Calculated properties

Q: What does HSE06 hybrid DFT give for monoclinic Mo$_{12}$CoZn$_7$Cd$_4$O$_{48}$ (C2, no. 5) (remark: the magnetic order is undecided)?
A: The total magnetic moment is 3.00 μB per formula unit.

Q: What does PBE+U give for monoclinic NiMnNaF$_6$ (C2/c, no. 15) (remark: another spin order may be lower)?
A: The total magnetic moment is 6.00 μB per formula unit.

Q: What does r2SCAN meta-GGA give for orthorhombic Tc$_2$Y (Pnnm, no. 58)?
A: The total magnetic moment is 0.00 μB per formula unit.

Task: estimate the r2SCAN+U result for cubic InMnF$_3$ (Pm$\bar{3}$m, no. 221).
Answer: total magnetic moment 0.00 μB per formula unit

Q: What does r2SCAN meta-GGA give for rhombohedral Pt$_8$Nd$_3$Na (R3m, no. 160) (remark: 4f moments left out)?
A: The total magnetic moment is 0.00 μB per formula unit.

Q: What does r2SCAN meta-GGA give for tetragonal NiMg$_7$O$_8$ (P4/mmm, no. 123)?
A: The total magnetic moment is 0.00 μB per formula unit.

Q: What does HSE06 hybrid DFT give for orthorhombic RuSO$_4$ (Cmcm, no. 63)?
A: The total magnetic moment is 0.00 μB per formula unit.

Q: What does r2SCAN+rVV10 give for tetragonal CoLa$_2$Sb$_3$ (P4mm, no. 99)?
A: The total magnetic moment is 0.00 μB per formula unit.

Task: estimate the r2SCAN meta-GGA result for rhombohedral Hf$_3$N (R$\bar{3}$c, no. 167).
Answer: total magnetic moment 0.00 μB per formula unit

Q: What does HSE06 hybrid DFT give for Bi2O2(TeO3) (Aem2)?
A: The total magnetic moment is 0.00 μB per formula unit.

Task: estimate the DFT (PBEsol) result for monoclinic UNa$_2$O$_3$ (C2/m, no. 12).
Answer: total magnetic moment 2.00 μB per formula unit

Task: estimate the r2SCAN meta-GGA result for cubic Cu$_3$As (Pm$\bar{3}$m, no. 221).
Answer: total magnetic moment 0.00 μB per formula unit

Q: What does HSE06 hybrid DFT give for Co3AgCu4 (Cm) (remark: doubtful: the cells may be in different spin or electronic states, so their differences needn't come from the stated change; another spin order may be lower)?
A: The total magnetic moment is 6.05 μB per formula unit.

Task: estimate the r2SCAN+rVV10 result for CIPS (CuInP2S6) (Cc).
Answer: total magnetic moment 0.00 μB per formula unit

Task: estimate the r2SCAN+U result for monoclinic CoLa$_2$SrO$_6$ (P2/m, no. 10).
Answer: total magnetic moment 0.00 μB per formula unit

Q: What does r2SCAN meta-GGA give for monoclinic PuLuBa$_2$O$_6$ (C2/m, no. 12)?
A: The total magnetic moment is 0.00 μB per formula unit.